| crystal | symmetry | method | result |
|---|---|---|---|
| monoclinic La₈AgSn₂ intermetallic | C2/m | r²SCAN | 5s-projected electron count per Sn site in the occupied bands 1.3; centre of gravity of the occupied Sn 5s states with respect to the Fermi energy -7.22 eV; 5p-projected electron count per Sn site in the occupied bands 2.8; centre of gravity of the occupied Sn 5p states with respect to the Fermi energy -2.01 eV |
| orthorhombic YMg₂ZnSn₂ intermetallic | Pmc2₁ | r²SCAN | 5p-projected electron count per Sn site in the occupied bands 3.9; centre of gravity of the occupied Sn 5p states with respect to the Fermi energy -2.85 eV |
| monoclinic Nb₄V₂In₃C₃ (niobium vanadium indium carbide) | C2/c | r²SCAN | 5p-projected electron count per In site in the occupied bands 2.2; centre of gravity of the occupied In 5p states with respect to the Fermi energy -3.42 eV; 2p-projected electron count per C site in the occupied bands 3.2; centre of gravity of the occupied C 2p states with respect to the Fermi energy -4.68 eV |
| monoclinic La₆Au₂S (lanthanum gold sulfide) | P2₁/c | r²SCAN | 3p-projected electron count per S site in the occupied bands 4.4; centre of gravity of the occupied S 3p states with respect to the Fermi energy -4.54 eV |
| tetragonal Fe₃CoPd₁₂ intermetallic | P4/mmm | r²SCAN | 3d-projected electron count per Fe site in the occupied bands 6.3; centre of gravity of the occupied Fe 3d states with respect to the Fermi energy -4.10 eV; 3d-projected electron count per Co site in the occupied bands 7.5; centre of gravity of the occupied Co 3d states with respect to the Fermi energy -2.67 eV; 4d-projected electron count per Pd site in the occupied bands 9.3; centre of gravity of the occupied Pd 4d states with respect to the Fermi energy -2.95 eV |
| orthorhombic YZrCu₆ intermetallic | Pmm2 | r²SCAN | 4d-projected electron count per Y site in the occupied bands 2.4; centre of gravity of the occupied Y 4d states with respect to the Fermi energy -2.46 eV; 4d-projected electron count per Zr site in the occupied bands 3.4; centre of gravity of the occupied Zr 4d states with respect to the Fermi energy -2.33 eV; 3d-projected electron count per Cu site in the occupied bands 9.7; centre of gravity of the occupied Cu 3d states with respect to the Fermi energy -3.20 eV |
| orthorhombic BaPtAuAl₅ intermetallic | Imm2 | r²SCAN | 3p-projected electron count per Al site in the occupied bands 2.3; centre of gravity of the occupied Al 3p states with respect to the Fermi energy -3.58 eV |
| Gd3IrGa2AlGe2 | Amm2 | r²SCAN | 5d-projected electron count per Gd site in the occupied bands 2.2; centre of gravity of the occupied Gd 5d states with respect to the Fermi energy -2.87 eV; 4f-projected electron count per Gd site in the occupied bands 7.0; centre of gravity of the occupied Gd 4f states with respect to the Fermi energy -5.37 eV; 5d-projected electron count per Ir site in the occupied bands 8.0; centre of gravity of the occupied Ir 5d states with respect to the Fermi energy -3.12 eV |
| orthorhombic ThVB₄ (thorium vanadium boride) | Cmmm | r²SCAN | 2p-projected electron count per B site in the occupied bands 2.4; centre of gravity of the occupied B 2p states with respect to the Fermi energy -3.81 eV |
| rhombohedral Na₂BiInI₆ (sodium bismuth indium iodide) | R3 | r²SCAN+rVV10 | 5p-projected electron count per I site in the occupied bands 5.4; occupied I 5p band center relative to the valence band maximum -2.32 eV |
| monoclinic CsRb₂KI₄ (cesium rubidium potassium iodide) | P2/m | r²SCAN+rVV10 | 5p-projected electron count per I site in the occupied bands 5.8; occupied I 5p band center relative to the valence band maximum -0.46 eV |
| orthorhombic Zn₂(OH)₃Cl | Pnma | r²SCAN | 3d-projected electron count per Zn site in the occupied bands 10; occupied Zn 3d band center relative to the valence band maximum -4.36 eV; 2p-projected electron count per O site in the occupied bands 5.2; occupied O 2p band center relative to the valence band maximum -3.54 eV; 1s-projected electron count per H site in the occupied bands 0.3; occupied H 1s band center relative to the valence band maximum -6.13 eV |
| Ba2IrO4 | P4/mmm | r²SCAN | 5p-projected electron count per Ba site in the occupied bands 5.9; occupied Ba 5p band center relative to the valence band maximum -11.86 eV; 5d-projected electron count per Ir site in the occupied bands 6.6; occupied Ir 5d band center relative to the valence band maximum -3.72 eV; 2p-projected electron count per O site in the occupied bands 5.0; occupied O 2p band center relative to the valence band maximum -3.01 eV |
| monoclinic Hf₄Fe₂Sn₅ intermetallic | P2/m | r²SCAN | 5p-projected electron count per Sn site in the occupied bands 2.7; centre of gravity of the occupied Sn 5p states with respect to the Fermi energy -3.68 eV |
| monoclinic CaSnSiS₄ | P2₁/m | r²SCAN+rVV10 | 5s-projected electron count per Sn site in the occupied bands 1.9; occupied Sn 5s band center relative to the valence band maximum -4.99 eV; 5p-projected electron count per Sn site in the occupied bands 1.5; 3p-projected electron count per Si site in the occupied bands 2.3; 3p-projected electron count per S site in the occupied bands 4.8; occupied S 3p band center relative to the valence band maximum -2.26 eV |
| rhombohedral K₂Ac₂RhO₇ (potassium actinium rhodium oxide) | R3̄c | r²SCAN | 3p-projected electron count per K site in the occupied bands 5.9; occupied K 3p band center relative to the valence band maximum -12.45 eV; 4d-projected electron count per Rh site in the occupied bands 6.4; occupied Rh 4d band center relative to the valence band maximum -4.92 eV; 6d-projected electron count per Ac site in the occupied bands 1.1; occupied Ac 6d band center relative to the valence band maximum -2.26 eV |
| tetragonal Y₅Ag₄Ga intermetallic | P4/mmm | r²SCAN | 4d-projected electron count per Y site in the occupied bands 2.1; centre of gravity of the occupied Y 4d states with respect to the Fermi energy -1.97 eV; 4d-projected electron count per Ag site in the occupied bands 9.7; centre of gravity of the occupied Ag 4d states with respect to the Fermi energy -5.24 eV; 4s-projected electron count per Ga site in the occupied bands 1.2; centre of gravity of the occupied Ga 4s states with respect to the Fermi energy -6.42 eV |
| monoclinic Ca₈IrGa₂ intermetallic | C2/m | r²SCAN | 5d-projected electron count per Ir site in the occupied bands 8.8; centre of gravity of the occupied Ir 5d states with respect to the Fermi energy -1.87 eV; 4s-projected electron count per Ga site in the occupied bands 1.7; centre of gravity of the occupied Ga 4s states with respect to the Fermi energy -5.70 eV; 4p-projected electron count per Ga site in the occupied bands 3.7; centre of gravity of the occupied Ga 4p states with respect to the Fermi energy -1.07 eV |
| trigonal YAu₂ZnAl₂ intermetallic | P3̄m1 | r²SCAN | 4d-projected electron count per Y site in the occupied bands 2.2; centre of gravity of the occupied Y 4d states with respect to the Fermi energy -2.40 eV; 5d-projected electron count per Au site in the occupied bands 9.6; centre of gravity of the occupied Au 5d states with respect to the Fermi energy -5.75 eV; 3d-projected electron count per Zn site in the occupied bands 10; centre of gravity of the occupied Zn 3d states with respect to the Fermi energy -8.03 eV |
| monoclinic Sc₆SbAs₂Te₃ | C2/m | r²SCAN | 4s-projected electron count per As site in the occupied bands 1.6; centre of gravity of the occupied As 4s states with respect to the Fermi energy -11.59 eV; 4p-projected electron count per As site in the occupied bands 4.1; centre of gravity of the occupied As 4p states with respect to the Fermi energy -3.51 eV; 5s-projected electron count per Te site in the occupied bands 1.7; centre of gravity of the occupied Te 5s states with respect to the Fermi energy -12.40 eV |
| Ca3La2YTe6 | C2/m | r²SCAN+rVV10 | 5d-projected electron count per La site in the occupied bands 2.3; 4f-projected electron count per La site in the occupied bands 0.2; centre of gravity of the occupied La 4f states with respect to the Fermi energy -2.51 eV; 4d-projected electron count per Y site in the occupied bands 2.0; 5s-projected electron count per Te site in the occupied bands 1.7; centre of gravity of the occupied Te 5s states with respect to the Fermi energy -12.34 eV |
| rhombohedral Ba₆PtAu₂In intermetallic | R3 | r²SCAN | 5p-projected electron count per Ba site in the occupied bands 6.0; centre of gravity of the occupied Ba 5p states with respect to the Fermi energy -14.41 eV; 5d-projected electron count per Pt site in the occupied bands 9.5; centre of gravity of the occupied Pt 5d states with respect to the Fermi energy -3.00 eV; 5d-projected electron count per Au site in the occupied bands 9.9; centre of gravity of the occupied Au 5d states with respect to the Fermi energy -4.81 eV |
| cubic ScZrIrPd intermetallic | F4̄3m | r²SCAN | 4d-projected electron count per Pd site in the occupied bands 9.3; centre of gravity of the occupied Pd 4d states with respect to the Fermi energy -3.88 eV |
| rhombohedral BeS (beryllium sulfide) | R3m | r²SCAN | 3p-projected electron count per S site in the occupied bands 4.5; occupied S 3p band center relative to the valence band maximum -2.75 eV |
| MgCl2·6H2O | C2/m | r²SCAN+rVV10 | 2p-projected electron count per O site in the occupied bands 5.1; occupied O 2p band center relative to the valence band maximum -3.76 eV; 1s-projected electron count per H site in the occupied bands 0.4; occupied H 1s band center relative to the valence band maximum -6.65 eV; 3p-projected electron count per Cl site in the occupied bands 5.6; occupied Cl 3p band center relative to the valence band maximum -0.56 eV |
| tetragonal MgHg₂CdTe₄ (magnesium mercury cadmium telluride) | I4̄2m | r²SCAN+rVV10 | 5p-projected electron count per Te site in the occupied bands 5.0; occupied Te 5p band center relative to the valence band maximum -2.05 eV |
| Ni5Cu2Ga | I4/mmm | r²SCAN | 4p-projected electron count per Ga site in the occupied bands 2.6; centre of gravity of the occupied Ga 4p states with respect to the Fermi energy -4.38 eV |
| tetragonal RbBa₂Ni₂F₁₁ (rubidium barium nickel fluoride) | I4/mmm | r²SCAN+U | 4p-projected electron count per Rb site in the occupied bands 6.0; occupied Rb 4p band center relative to the valence band maximum -7.61 eV; 5p-projected electron count per Ba site in the occupied bands 6.0; occupied Ba 5p band center relative to the valence band maximum -9.60 eV; 3d-projected electron count per Ni site in the occupied bands 7.9; occupied Ni 3d band center relative to the valence band maximum -3.06 eV |
| cubic Na₄Ga₃Ge₃O₁₂(BH₄) | P4̄3n | r²SCAN | 2p-projected electron count per O site in the occupied bands 5.1; occupied O 2p band center relative to the valence band maximum -1.52 eV |
| monoclinic Sr₃In₄Al₂ intermetallic | C2/m | r²SCAN | 5s-projected electron count per In site in the occupied bands 1.2; centre of gravity of the occupied In 5s states with respect to the Fermi energy -5.90 eV; 5p-projected electron count per In site in the occupied bands 2.6; centre of gravity of the occupied In 5p states with respect to the Fermi energy -2.18 eV; 3p-projected electron count per Al site in the occupied bands 2.4; centre of gravity of the occupied Al 3p states with respect to the Fermi energy -2.55 eV |
| orthorhombic Tl₂CuMnS₄ (thallium copper manganese sulfide) | Fddd | r²SCAN | 6s-projected electron count per Tl site in the occupied bands 1.9; occupied Tl 6s band center relative to the valence band maximum -4.65 eV; 6p-projected electron count per Tl site in the occupied bands 0.9; 3d-projected electron count per Cu site in the occupied bands 9.6; occupied Cu 3d band center relative to the valence band maximum -2.57 eV; 3d-projected electron count per Mn site in the occupied bands 5.5 |
| orthorhombic Sr₃Pd intermetallic | Cmcm | r²SCAN+rVV10 | 4d-projected electron count per Pd site in the occupied bands 9.7; centre of gravity of the occupied Pd 4d states with respect to the Fermi energy -2.83 eV |